FeSi-type RhGe
functional: r²SCAN, harmonic
high-to-low edge ratio of the lowest-lying vibrational band gap at the r2SCAN level (1 if no gap opens): 1.12
DFT-r2SCAN zero point energy: 30.8 meV per atom
vibrational entropy S_vib at 298 K (r2SCAN): 67.8 J/(mol K)

BeHgTe₂ (I4̄2d)
functional: r²SCAN+rVV10, harmonic
high-to-low edge ratio of the lowest-lying vibrational band gap at the r2SCAN level (1 if no gap opens): 2.57
DFT-r2SCAN zero point energy: 33.0 meV per atom
vibrational entropy S_vib at 298 K (r2SCAN): 158.0 J/(mol K)

GaGeO₃ (P3̄1m)
functional: r²SCAN, harmonic
high-to-low edge ratio of the lowest-lying vibrational band gap at the r2SCAN level (1 if no gap opens): 1.17
DFT-r2SCAN zero point energy: 73.5 meV per atom
vibrational entropy S_vib at 298 K (r2SCAN): 84.0 J/(mol K)

Zr₄N₅ (I4/m)
functional: r²SCAN, harmonic
high-to-low edge ratio of the lowest-lying vibrational band gap at the r2SCAN level (1 if no gap opens): 1.05
DFT-r2SCAN zero point energy: 64.4 meV per atom
vibrational entropy S_vib at 298 K (r2SCAN): 171.9 J/(mol K)